DFT results

wurtzite GaN [P6_3mc], indium dopant on a gallium site paired with interstitial gallium (In_Ga–Ga_i) by hybrid DFT (HSE06) (remark: shallow levels aren't counted) => highest stable charge 3 e
HfZrO4 [Pc], Al on Hf's site next to La on Hf's site, an ordered alloy by hybrid DFT (HSE06) (remark: the host may rearrange around Al_Hf–La_Hf(+2); shallow levels aren't counted) => highest stable charge 2 e
4H-SiC [P6_3mc], nitrogen dopant on a carbon site paired with a phosphorus dopant on a silicon site (NC–PSi) by hybrid DFT (HSE06) (remark: shallow levels aren't counted) => highest stable charge 2 e, lowest stable charge 0 e
2H-MoS2 [P63/mmc], O on S's site next to P on S's site by hybrid DFT (HSE06) (remark: shallow levels aren't counted) => highest stable charge 0 e, lowest stable charge -1 e